Within r2SCAN, Y211 (BaY2CuO5) (#62) is found to have a C$_{V}$,m at 50 K of 32.4 J/(mol K), a C$_{V}$,m at 100 K of 86.4 J/(mol K), a C$_{V}$,m at 200 K of 156.6 J/(mol K), a C$_{V}$,m at 298 K of 187.2 J/(mol K), a C$_{V}$,m at 600 K of 214.2 J/(mol K) and a C$_{V}$,m at 1000 K of 220.5 J/(mol K).
sodalite-type Li$_{4}$Al$_{3}$Si$_{3}$O$_{12}$Cl was studied in r2SCAN, where its C$_{V}$,m at 50 K equals 39 J/(mol K), its C$_{V}$,m at 100 K equals 131 J/(mol K), its C$_{V}$,m at 200 K equals 281 J/(mol K), its C$_{V}$,m at 298 K equals 375 J/(mol K), its C$_{V}$,m at 600 K equals 501 J/(mol K) and its C$_{V}$,m at 1000 K equals 545 J/(mol K).
Ba$_{3}$Fe$_{2}$NbO$_{9}$ (#164) was studied in r2SCAN+U, where its C$_{V}$,m at 50 K equals 51 J/(mol K), its C$_{V}$,m at 100 K equals 147 J/(mol K), its C$_{V}$,m at 200 K equals 266 J/(mol K), its C$_{V}$,m at 298 K equals 315 J/(mol K), its C$_{V}$,m at 600 K equals 357 J/(mol K) and its C$_{V}$,m at 1000 K equals 368 J/(mol K).
Within r2SCAN, NaLi2PO4 (Pnma) is found to have a C$_{V}$,m at 50 K of 16.0 J/(mol K), a C$_{V}$,m at 100 K of 48.8 J/(mol K), a C$_{V}$,m at 200 K of 102.4 J/(mol K), a C$_{V}$,m at 298 K of 134.4 J/(mol K), a C$_{V}$,m at 600 K of 176.0 J/(mol K) and a C$_{V}$,m at 1000 K of 189.6 J/(mol K).
Ba2MnAs2 (Ibam) was studied in r2SCAN+rVV10, where its C$_{V}$,m at 50 K equals 58.5 J/(mol K), its C$_{V}$,m at 100 K equals 97.0 J/(mol K), its C$_{V}$,m at 200 K equals 116.5 J/(mol K), its C$_{V}$,m at 298 K equals 121.0 J/(mol K), its C$_{V}$,m at 600 K equals 123.5 J/(mol K) and its C$_{V}$,m at 1000 K equals 124.5 J/(mol K).
Within r2SCAN, CsPaF$_{6}$ (#148) is found to have a C$_{V}$,m at 50 K of 76.8 J/(mol K), a C$_{V}$,m at 100 K of 120.8 J/(mol K), a C$_{V}$,m at 200 K of 159.2 J/(mol K), a C$_{V}$,m at 298 K of 176.8 J/(mol K), a C$_{V}$,m at 600 K of 192.8 J/(mol K) and a C$_{V}$,m at 1000 K of 196.8 J/(mol K).
Bi$_{3}$Te$_{2}$S (#164) was studied in r2SCAN+rVV10, where its C$_{V}$,m at 50 K equals 87.0 J/(mol K), its C$_{V}$,m at 100 K equals 126.0 J/(mol K), its C$_{V}$,m at 200 K equals 142.8 J/(mol K), its C$_{V}$,m at 298 K equals 146.4 J/(mol K), its C$_{V}$,m at 600 K equals 148.8 J/(mol K) and its C$_{V}$,m at 1000 K equals 149.4 J/(mol K).
hexagonal hafnium diboride (HfB2) was studied in r2SCAN, where its C$_{V}$,m at 50 K equals 5.4 J/(mol K), its C$_{V}$,m at 100 K equals 16.5 J/(mol K), its C$_{V}$,m at 200 K equals 33.9 J/(mol K), its C$_{V}$,m at 298 K equals 48.0 J/(mol K), its C$_{V}$,m at 600 K equals 65.7 J/(mol K) and its C$_{V}$,m at 1000 K equals 71.4 J/(mol K). Experiment gives it a heat capacity of 49.45 J/(mol K) (AlB2 type).
Within r2SCAN, LaGe (Cmcm) is found to have a C$_{V}$,m at 50 K of 22.4 J/(mol K), a C$_{V}$,m at 100 K of 39.4 J/(mol K), a C$_{V}$,m at 200 K of 46.8 J/(mol K), a C$_{V}$,m at 298 K of 48.4 J/(mol K), a C$_{V}$,m at 600 K of 49.6 J/(mol K) and a C$_{V}$,m at 1000 K of 49.8 J/(mol K).
Within r2SCAN, Cd4ZnO5 (R3m) is found to have a C$_{V}$,m at 50 K of 67 J/(mol K), a C$_{V}$,m at 100 K of 113 J/(mol K), a C$_{V}$,m at 200 K of 179 J/(mol K), a C$_{V}$,m at 298 K of 210 J/(mol K), a C$_{V}$,m at 600 K of 238 J/(mol K) and a C$_{V}$,m at 1000 K of 245 J/(mol K).
NiCoFeO$_{4}$ (#74) was studied in r2SCAN+U, where its C$_{V}$,m at 50 K equals 9.1 J/(mol K), its C$_{V}$,m at 100 K equals 37.8 J/(mol K), its C$_{V}$,m at 200 K equals 95.2 J/(mol K), its C$_{V}$,m at 298 K equals 128.1 J/(mol K), its C$_{V}$,m at 600 K equals 160.3 J/(mol K) and its C$_{V}$,m at 1000 K equals 169.4 J/(mol K).
Within r2SCAN, SrHfGeO$_{5}$ (#15) is found to have a C$_{V}$,m at 50 K of 29.6 J/(mol K), a C$_{V}$,m at 100 K of 71.2 J/(mol K), a C$_{V}$,m at 200 K of 124.8 J/(mol K), a C$_{V}$,m at 298 K of 152.8 J/(mol K), a C$_{V}$,m at 600 K of 184.0 J/(mol K) and a C$_{V}$,m at 1000 K of 193.6 J/(mol K).
Ba$_{6}$TeSe$_{3}$S$_{2}$ (#12) was studied in r2SCAN+rVV10, where its C$_{V}$,m at 50 K equals 154 J/(mol K), its C$_{V}$,m at 100 K equals 245 J/(mol K), its C$_{V}$,m at 200 K equals 283 J/(mol K), its C$_{V}$,m at 298 K equals 292 J/(mol K), its C$_{V}$,m at 600 K equals 298 J/(mol K) and its C$_{V}$,m at 1000 K equals 299 J/(mol K).
Within r2SCAN, SrAs$_{2}$O$_{6}$ (#193) is found to have a C$_{V}$,m at 50 K of 19.8 J/(mol K), a C$_{V}$,m at 100 K of 55.8 J/(mol K), a C$_{V}$,m at 200 K of 117.0 J/(mol K), a C$_{V}$,m at 298 K of 156.6 J/(mol K), a C$_{V}$,m at 600 K of 202.5 J/(mol K) and a C$_{V}$,m at 1000 K of 216.0 J/(mol K).
YGa$_{2}$ (#191) was studied in r2SCAN, where its C$_{V}$,m at 50 K equals 27.0 J/(mol K), its C$_{V}$,m at 100 K equals 51.6 J/(mol K), its C$_{V}$,m at 200 K equals 67.2 J/(mol K), its C$_{V}$,m at 298 K equals 71.1 J/(mol K), its C$_{V}$,m at 600 K equals 73.8 J/(mol K) and its C$_{V}$,m at 1000 K equals 74.4 J/(mol K).
Tutton salt Tl$_{2}$Ni(SO$_{4}$)$_{2}$·6H$_{2}$O was studied in r2SCAN+U, where its C$_{V}$,m at 50 K equals 118 J/(mol K), its C$_{V}$,m at 100 K equals 208 J/(mol K), its C$_{V}$,m at 200 K equals 329 J/(mol K), its C$_{V}$,m at 298 K equals 415 J/(mol K), its C$_{V}$,m at 600 K equals 561 J/(mol K) and its C$_{V}$,m at 1000 K equals 642 J/(mol K).
Ba$_{2}$Cr$_{3}$As$_{2}$O$_{2}$ (#139) was studied in r2SCAN, where its C$_{V}$,m at 50 K equals 59.4 J/(mol K), its C$_{V}$,m at 100 K equals 128.7 J/(mol K), its C$_{V}$,m at 200 K equals 186.3 J/(mol K), its C$_{V}$,m at 298 K equals 204.3 J/(mol K), its C$_{V}$,m at 600 K equals 218.7 J/(mol K) and its C$_{V}$,m at 1000 K equals 222.3 J/(mol K).
C$_{4}$H$_{8}$Cl$_{2}$CoO$_{2}$ (#15) was studied in r2SCAN+rVV10, where its C$_{V}$,m at 50 K equals 37 J/(mol K), its C$_{V}$,m at 100 K equals 87 J/(mol K), its C$_{V}$,m at 200 K equals 138 J/(mol K), its C$_{V}$,m at 298 K equals 175 J/(mol K), its C$_{V}$,m at 600 K equals 265 J/(mol K) and its C$_{V}$,m at 1000 K equals 332 J/(mol K).
Mg3Sn (P63/mmc) was studied in r2SCAN, where its C$_{V}$,m at 50 K equals 31.2 J/(mol K), its C$_{V}$,m at 100 K equals 66.4 J/(mol K), its C$_{V}$,m at 200 K equals 88.8 J/(mol K), its C$_{V}$,m at 298 K equals 94.4 J/(mol K), its C$_{V}$,m at 600 K equals 98.4 J/(mol K) and its C$_{V}$,m at 1000 K equals 99.2 J/(mol K).
Within r2SCAN, BaO$_{3}$ (#41) is found to have a C$_{V}$,m at 50 K of 24.0 J/(mol K), a C$_{V}$,m at 100 K of 48.0 J/(mol K), a C$_{V}$,m at 200 K of 70.0 J/(mol K), a C$_{V}$,m at 298 K of 80.4 J/(mol K), a C$_{V}$,m at 600 K of 93.2 J/(mol K) and a C$_{V}$,m at 1000 K of 97.2 J/(mol K).
Within r2SCAN+U, WP$_{3}$O$_{9}$ (#9) is found to have a C$_{V}$,m at 50 K of 36 J/(mol K), a C$_{V}$,m at 100 K of 84 J/(mol K), a C$_{V}$,m at 200 K of 156 J/(mol K), a C$_{V}$,m at 298 K of 203 J/(mol K), a C$_{V}$,m at 600 K of 273 J/(mol K) and a C$_{V}$,m at 1000 K of 303 J/(mol K).
CsGa3S5 (P21/c) was studied in r2SCAN+rVV10, where its C$_{V}$,m at 50 K equals 68.4 J/(mol K), its C$_{V}$,m at 100 K equals 122.4 J/(mol K), its C$_{V}$,m at 200 K equals 180.9 J/(mol K), its C$_{V}$,m at 298 K equals 201.6 J/(mol K), its C$_{V}$,m at 600 K equals 218.7 J/(mol K) and its C$_{V}$,m at 1000 K equals 222.3 J/(mol K).
HfFeRhAl (#216) was studied in r2SCAN, where its C$_{V}$,m at 50 K equals 15.6 J/(mol K), its C$_{V}$,m at 100 K equals 50.4 J/(mol K), its C$_{V}$,m at 200 K equals 82.0 J/(mol K), its C$_{V}$,m at 298 K equals 90.8 J/(mol K), its C$_{V}$,m at 600 K equals 97.6 J/(mol K) and its C$_{V}$,m at 1000 K equals 98.8 J/(mol K).
Within r2SCAN, strontium scandate (SrSc2O4) (#63) is found to have a C$_{V}$,m at 50 K of 14.0 J/(mol K), a C$_{V}$,m at 100 K of 51.1 J/(mol K), a C$_{V}$,m at 200 K of 111.3 J/(mol K), a C$_{V}$,m at 298 K of 139.3 J/(mol K), a C$_{V}$,m at 600 K of 164.5 J/(mol K) and a C$_{V}$,m at 1000 K of 170.8 J/(mol K).